Simulation summary

KTiHP2O8 in Pc, temperature: 300 by Boltzmann equation in r2SCAN+U => average lattice thermal conductivity at 300 K (r2SCAN+U) 1.08 W/(m K), r2SCAN+U BTE phonon thermal conductivity κ_ph in the direction of poorest heat conduction at 300 K 0.70 W/(m K), r2SCAN+U Boltzmann-transport phonon thermal conductivity anisotropy factor (highest/lowest direction) at T = 300 K 2.32, r2SCAN+U BTE mode-averaged phonon linewidth normalized by frequency at 300 K 6.90 %, relative contribution of phonon coherences to the lattice thermal conductivity at 300 K (BTE, r2SCAN+U) 52.00 %
NiFe2O4 in P4122, temperature: 300 by Boltzmann equation in r2SCAN+U (remark: without scattering by spins) => average lattice thermal conductivity at 300 K (r2SCAN+U) 27.0 W/(m K), r2SCAN+U BTE phonon thermal conductivity κ_ph in the direction of poorest heat conduction at 300 K 26.29 W/(m K), r2SCAN+U Boltzmann-transport phonon thermal conductivity anisotropy factor (highest/lowest direction) at T = 300 K 1.08; vs measured: NiFe2O4 (inverse spinel, Fd-3m): thermal conductivity = 3.8 W/(m K) (298 K, approximate value)